We ran r2SCAN on UCo₂Ga (#11) and found that its unit cell volume is 123.2 Å³, its number of formula units Z is 2 and its volume per atom is 15.40 Å³. We ran AM05 on barium disilicide (BaSi₂) (#191) and found that its unit cell volume is 72.92 Å³ and its number of atoms in the cell is 3. When wurtzite indium phosphide (#186) is calculated with PBEsol, the cell volume V is 101.5 Å³ and the number of atoms in the cell is 4. We ran PET-OMat-S (machine-learned potential) on rock-salt CsCl (Fm-3m) and found that its unit cell volume is 355.1 Å³ and its number of atoms in the cell is 8. We ran r²SCAN+rVV10 on Ti₅Pd (#123) and found that its conventional cell volume (6 atoms) is 99.28 Å³ and its volume per atom is 16.55 Å³. When sphalerite (zinc sulfide) is calculated with PBE, the cell volume V is 161.4 Å³ and the number of formula units Z is 4. We ran r²SCAN+rVV10 on KCuMgSe₂ (#13) and found that its volume of the conventional unit cell (Z = 2) is 252.5 Å³. We ran r²SCAN+rVV10 on La4HgTe3 (Cmmm) and found that its unit cell volume (16 atoms) is 539.2 Å³ and its volume per atom is 33.70 Å³. We ran rigid-ion Morse (force field) on TiSn3O8 (Immm) and found that its unit cell volume (Z = 2) is 278.2 Å³. We ran PBEsol on Zn₄TeSeS₂ (#111) and found that its unit cell volume (8 atoms) is 176.5 Å³ and its volume per atom is 22.07 Å³. When GaAl₂BN₄ (#6) is calculated with LDA, the unit cell volume is 73.99 Å³, the number of formula units Z is 1 and the volume per atom is 9.249 Å³. When LaPtSb (#186) is calculated with AM05, the unit cell volume is 148.2 Å³, the number of formula units Z is 2 and the volume per atom is 24.69 Å³. We ran r2SCAN on TmMn₆GaGe₅ (#8) and found that its conventional cell volume is 401.4 Å³ and its number of formula units Z is 2. When LiCuCO₃ (#73) is calculated with r2SCAN, the unit cell volume (Z = 8) is 508.8 Å³. When fcc ruthenium is calculated with SevenNet-0 (machine-learned potential), the volume of the unit cell is 55.78 Å³ and the number of atoms in the cell is 4. We ran PBEsol on HfZr₂TaSi₄ (#25) and found that its unit cell volume (Z = 1) is 135.9 Å³. We ran PET-MAD-S 1.6 (machine-learned potential) on Hg₂SeTe (#156) and found that its unit cell volume (4 atoms) is 130.8 Å³ and its volume per atom is 32.69 Å³. We ran r2SCAN on Rh4ZnB3 (Pmmm) and found that its conventional cell volume (16 atoms) is 177.9 Å³. We ran r²SCAN+rVV10 on InPuBr4 (C2/c) and found that its unit cell volume is 852.2 Å³ and its number of atoms in the cell is 24. We ran rev-vdW-DF2 on Sb₂Sc₂Se₃Te₃ (#8) and found that its cell volume V (20 atoms) is 558.1 Å³. When AlAgF₆ (#148) is calculated with SevenNet-l3i5 (machine-learned potential), the volume of the unit cell (hexagonal axes, Z = 3) is 311.8 Å³. We ran PBEsol on gadolinium oxide (Gd₂O₃) (#191) and found that its volume of the unit cell (5 atoms) is 95.74 Å³. When FrKLuAgCl₆ (#216) is calculated with PBEsol, the unit-cell volume (Z = 4) is 1144 Å³. We ran PBE on Nb (Im-3m) and found that its volume of the unit cell (2 atoms) is 36.71 Å³ and its volume per atom is 18.36 Å³.